Simulation summary

DFT (PBE) run on Ti2Zn3Rh3 (#69) finished: unit cell volume (Z = 4) = 460.1 Å³, volume per atom = 14.38 Å³
DFT (PBEsol) run on 2H-CuAlO2 (P63/mmc) finished: unit cell volume (8 atoms) = 79.28 Å³, volume per atom = 9.910 Å³
DFT (PBEsol) run on A15 V3As finished: unit cell volume = 102.2 Å³, number of atoms in the cell = 8
r2SCAN meta-GGA run on Ca3YAs3 (#198) finished: unit cell volume (Z = 4) = 698.3 Å³
r2SCAN meta-GGA run on ScMg2CBi (P4/mmm) finished: unit cell volume = 91.45 Å³, number of atoms in the cell = 5, volume per atom = 18.29 Å³
revPBE run on Ba2CdGeO5 (#25) finished: unit cell volume (Z = 1) = 160.8 Å³
DFT-LDA run on ZrTi (#221) finished: unit cell volume = 37.07 Å³, number of formula units Z = 1
PET-MAD-S 1.6 (machine-learned potential) run on GeSb2Se2Te2 (#44) finished: unit cell volume = 422.7 Å³, number of atoms in the cell = 14
DFT (PBEsol) run on LiLu2RuO6 (#12) finished: unit cell volume (Z = 2) = 222.3 Å³
r2SCAN+rVV10 run on Ti3NiAgAl (#139) finished: unit cell volume = 367.3 Å³, number of formula units Z = 4
r2SCAN meta-GGA run on Na3Li3TePo2 (#44) finished: unit cell volume (Z = 2) = 530.3 Å³, volume per atom = 29.46 Å³
r2SCAN+D4 run on Li2LuBiI6 (#11) finished: unit cell volume (20 atoms) = 722.2 Å³
r2SCAN+rVV10 run on CsH (#194) finished: unit cell volume = 120.5 Å³, number of formula units Z = 2
DFT (PBEsol) run on AgCo2GaTe4 (I-42m) (remark: not the ground state; doubtful) finished: unit cell volume = 406.5 Å³, number of formula units Z = 2
DFT (PBEsol) run on Sr3Tl6As4P2 (#2) finished: unit cell volume (15 atoms) = 429.2 Å³, volume per atom = 28.61 Å³
DFT (PBEsol) run on MgScAlO4 (R3m) finished: unit cell volume (hexagonal axes) = 226.0 Å³, number of atoms in the cell = 21
rMS-RPBEl run on YCu4In (#216) finished: unit cell volume (Z = 4) = 372.8 Å³, volume per atom = 15.53 Å³
DFT (PBEsol) run on Hf3Ni2Ge4 (C2/m) finished: unit cell volume (18 atoms) = 284.8 Å³, volume per atom = 15.82 Å³
DFT (PBEsol) run on Sr2HfS4 (#55) finished: unit cell volume = 337.1 Å³, number of formula units Z = 2, volume per atom = 24.08 Å³
PET-OMat-S (machine-learned potential) run on CdAlAsSe (R3m) finished: unit cell volume (hexagonal axes) = 314.9 Å³, number of atoms in the cell = 12
r2SCAN meta-GGA run on CuZr2As3 (#115) finished: unit cell volume (Z = 1) = 110.7 Å³, volume per atom = 18.45 Å³
SevenNet-0 (machine-learned potential) run on Nb2RuCu (Cmmm) finished: unit cell volume = 126.8 Å³, number of formula units Z = 2
PBE0 run on La2InGaO6 (R-3) finished: unit cell volume (hexagonal axes, 30 atoms) = 385.6 Å³
r2SCAN meta-GGA run on ScAlB4 (P6/mmm) finished: unit cell volume = 54.96 Å³, number of formula units Z = 1
r2SCAN+D3(BJ)-ATM run on hexagonal MoP finished: unit cell volume (2 atoms) = 28.56 Å³, volume per atom = 14.28 Å³
r2SCAN meta-GGA run on SrGa4O7 (#15) finished: unit cell volume = 683.0 Å³, number of atoms in the cell = 48
rev-vdW-DF2 run on Ga2NP (#187) (remark: doubtful) finished: unit cell volume (4 atoms) = 80.33 Å³, volume per atom = 20.08 Å³
DFT (PBEsol) run on Mo2ZrTiN4 (#25) finished: unit cell volume = 81.65 Å³, number of formula units Z = 1
r2SCAN meta-GGA run on WRu (#129) finished: unit cell volume = 59.54 Å³, number of atoms in the cell = 4
DFT (PBEsol) run on CuAu-ordered InGaSb2 (P-4m2) finished: unit cell volume (4 atoms) = 126.3 Å³
r2SCAN+U run on MgNiO2 (#227) finished: unit cell volume (Z = 16) = 590.1 Å³, volume per atom = 9.220 Å³
DFT-LDA run on CsLi2ScBr6 (R-3) finished: unit cell volume (hexagonal axes) = 934.0 Å³, number of formula units Z = 3